{"compound": "Tl2CaF4", "space_group": "Pbam", "method": "r2SCAN", "cell volume V [Å³]": 267.7, "number of formula units Z": 2}